First-principles data

Formula, Symmetry, System, Functional, Remark, Result
Zr₆P₅, "C2/m, No. 12", -, r²SCAN, -, ħω_p 2.72 eV; rms band velocity at the Fermi level 3.36 ×10⁵ m/s; resistivity–mean free path product (ρλ) 24.7 ×10⁻¹⁶ Ω m²; minimum unscreened plasma frequency 2.58 eV; largest principal plasma frequency 2.79 eV; product of bulk resistivity and mean free path (ρ0λ) along the optimal axis 23.4 ×10⁻¹⁶ Ω m²
CaNi3Ge2, P6/mmm, -, r²SCAN, -, reflectivity at 450 nm 41 %; reflectivity at 550 nm 47 %; reflectivity at 633 nm 54 %; reflectivity at 650 nm 55 %
B1 CaTe, -, holes, r²SCAN+SOC, -, thermoelectric power (TEP) at 900 K with doping of 1e+18 per cubic centimetre 595 μV/K; thermoelectric power (TEP) at 900 K with doping of 1e+19 per cubic centimetre 398 μV/K; thermoelectric power (TEP) at 900 K with doping of 1e+20 per cubic centimetre 209 μV/K; thermoelectric power (TEP) at 900 K with doping of 1e+21 per cubic centimetre 73 μV/K
ordered CdS₀.₅Te₀.₅ (100), "Pmn2₁, No. 31", thickness t = 6.5 Å, HSEsol, -, conduction band minimum below the vacuum level 3.71 eV
Rb₂Sm₂PaTe₆, "C2/m, No. 12", -, r²SCAN+rVV10, -, shortest Pa–Te distance 3.09 Å; shortest Sm–Te distance 3.14 Å; shortest Rb–Te distance 3.63 Å
Dy₃Er₂S₆, "C2/m, No. 12", -, r²SCAN, 4f moments left out, magnetization M 0.00 μB/atom
Mg2AgAl2, C2/m, -, r²SCAN, -, ⟨q_Bader⟩(Mg) 1.48 e; ⟨q_Bader⟩(Ag) -1.94 e; ⟨q_Bader⟩(Al) -0.52 e
HfMn₂, "P6₃/mmc, No. 194", -, r²SCAN, -, Fermi-level DOS projected onto Hf 5d orbitals (per eV per Hf atom) 0.47; Fermi-level DOS projected onto Mn 3d orbitals (per eV per Mn atom) 0.34